Calculated properties

- GaP, Sb migration by the interstitial mechanism, zinc-blende, charge -1: RPA+ on r2SCAN's orbitals activation energy for 3D migration 1.71 eV
- tetragonal MnCoAl$_2$ (space group I4/mmm, No. 139), (100)-oriented surface: r2SCAN meta-GGA surface formation energy 1.9 J m⁻²
- trigonal Sn$_2$Pb$_{13}$Si (space group P3m1, No. 156): DFT (PBEsol) ΔH$_f$ 0.3 eV per atom
- monoclinic KCN$_4$HO$_5$ (space group Cc, No. 9): r2SCAN meta-GGA electron mass parallel to the b-axis 3.6 m0, electron effective mass in a direction tilted 8 degrees from the perpendicular to the ab plane 6.1 m0, electron m* at 8° relative to the a axis 9.2 m0